formula & space group & system & method & result \\
\hline
Ni$_4$Fe$_5$ & I4/mmm, #139 & - & r2SCAN+DMFT at 600 K with a fixed double counting & resistivity change with the assumed scattering rate scaled by 0.1 4 %; DMFT-calculated S²/ρ in the PM phase at 600 K 0.0 μW/(cm K²); electronic thermal conductivity κ$_e$ in the paramagnetic state at 600 K from DMFT 17.1 W/m·K \\
K2NiF4-type RuBa$_2$O$_4$ & - & double counting: following, bands: r2scan, kelvin: 600 & r2SCAN+DMFT at 600 K & resistivity change with the assumed scattering rate scaled by 0.1 31 %; electronic thermal conductivity κ$_e$ in the paramagnetic state at 600 K from DMFT 3.7 W/m·K \\